According to SOGGA11, Ca2AgGa6Sn (space group C222) has a near-Fermi-level density of states (DOS, window half-width ≈ 0.4 eV) of 0.232 states/eV per atom.

At the r²SCAN level, the (001) facet of YbNi2B2C (space group I4/mmm, no. 139) (B-terminated, with 2 Ni beneath) shows a work function of 5.46 eV.

At the r²SCAN+rVV10 with HSE06 band edges level, the hydrogen interstitial (H_i) in W3Se4S2 (space group P-6m2, no. 187) (at the allowed chemical potentials that minimize its formation energy) (remark: further charges may be stable; The perfect crystal gains by a distortion that a defect or a carrier set off in another calculation, so it is probably unstable at 0 K, and these numbers are for the undistorted form) shows a formation energy at the VBM for charge state +1 of 1.56 eV and a formation energy at the VBM for charge state -1 of 3.50 eV.

According to HSE, the (001) facet of Ca2SnSe3 (space group Immm, no. 71) (terminated by a half-occupied layer of SnSe, with CaSe beneath, from the bulk band edges) has an E_vac − E_VBM of 5.08 eV.